| formula | symmetry | case | functional | remark | result |
|---|---|---|---|---|---|
| stannite CdCu₂SiTe₄ | I4̄2m | N on the Te site (N_Te), at the chemical potential limit most favorable to the defect | r2SCAN+rVV10 with HSE06 band edges | - | formation energy in the 0 charge state with the Fermi level at the valence band maximum 3.83 eV; formation energy in the -1 charge state with the Fermi level at the valence band maximum 3.87 eV |
| BiIrSe | P213 | Se vacancy, in the growth that favours it most | r2SCAN with HSE06 band edges | further charges may be stable | formation energy in the 0 charge state with the Fermi level at the valence band maximum 2.63 eV |
| ZrO2 | Pca21 | interstitial Cl, in the growth that favours it most | r2SCAN with HSE06 band edges | further charges may be stable | formation energy in the +3 charge state with the Fermi level at the valence band maximum 2.78 eV; formation energy in the 0 charge state with the Fermi level at the valence band maximum 6.27 eV; formation energy in the -1 charge state with the Fermi level at the valence band maximum 7.69 eV |
| BiMgBaF | P4/nmm | Bi on the F site (Bi_F), at the chemical potential limit most favorable to the defect | r2SCAN+rVV10 with HSE06 band edges | - | formation energy in the +1 charge state with the Fermi level at the valence band maximum 3.47 eV; formation energy in the 0 charge state with the Fermi level at the valence band maximum 4.05 eV; formation energy in the -1 charge state with the Fermi level at the valence band maximum 5.20 eV; formation energy in the -2 charge state with the Fermi level at the valence band maximum 6.81 eV |
| ordered In₀.₂₅Ga₁.₇₅O₃ | P1̄ | Mg on the In site (Mg_In), at the chemical potential limit most favorable to the defect | r2SCAN with HSE06 band edges | further charges may be stable | formation energy in the -1 charge state with the Fermi level at the valence band maximum 2.92 eV |
| Mo₂InBi₃O₁₂ | C2/c | vacancy on the O sublattice (V_O), 8f (0.1, 0.04, 0.72), growth conditions giving the lowest defect formation energy | r2SCAN with HSE06 band edges | further charges may be stable | formation energy in the +2 charge state with the Fermi level at the valence band maximum -3.92 eV; formation energy in the 0 charge state with the Fermi level at the valence band maximum 2.53 eV |
| MgBa₂C₆O₆N₆ | R3̄ | Co on the Mg site (Co_Mg), assuming phase equilibrium with the bulk decomposition products | r2SCAN with HSE06 band edges | - | formation energy in the +2 charge state with the Fermi level at the valence band maximum -0.49 eV; formation energy in the 0 charge state with the Fermi level at the valence band maximum 0.94 eV; formation energy in the -1 charge state with the Fermi level at the valence band maximum 5.49 eV |
| brannerite-type zinc metavanadate | - | H at an interstitial site (Hᵢ), at the chemical potential limit most favorable to the defect | r2SCAN with HSE06 band edges | - | formation energy in the +1 charge state with the Fermi level at the valence band maximum -2.03 eV; formation energy in the 0 charge state with the Fermi level at the valence band maximum 0.40 eV |
| Ba₂CaB₂O₆ | C2/m | vacancy on the O sublattice (V_O), lattice site 8j, frac. coords. 0.02 0.28 0.27, grown under conditions where the defect forms most readily | r2SCAN with HSE06 band edges | - | formation energy in the +2 charge state with the Fermi level at the valence band maximum -4.63 eV; formation energy in the +1 charge state with the Fermi level at the valence band maximum -1.86 eV; formation energy in the 0 charge state with the Fermi level at the valence band maximum 1.49 eV; formation energy in the -1 charge state with the Fermi level at the valence band maximum 7.00 eV; formation energy in the -2 charge state with the Fermi level at the valence band maximum 13.04 eV |
| ZnSO₄ (anhydrous zinc sulfate) | Pnma | Cl on the O site (Cl_O), Wyckoff position 4c at (0.13, 0.25, 0.77), growth conditions giving the defect its lowest formation energy | r2SCAN with HSE06 band edges | By its imaginary polar vibration the perfect crystal would distort at 0 K, and these numbers are for the undistorted form | formation energy in the +1 charge state with the Fermi level at the valence band maximum -0.88 eV; formation energy in the 0 charge state with the Fermi level at the valence band maximum 2.81 eV; formation energy in the -1 charge state with the Fermi level at the valence band maximum 5.57 eV |
| ScBaRbSi₃O₉ | P2₁/c | Mg on the Sc site (Mg_Sc), at the chemical potential limit most favorable to the defect | r2SCAN with HSE06 band edges | further charges may be stable | formation energy in the +1 charge state with the Fermi level at the valence band maximum 1.59 eV; formation energy in the 0 charge state with the Fermi level at the valence band maximum 1.47 eV; formation energy in the -1 charge state with the Fermi level at the valence band maximum 3.46 eV |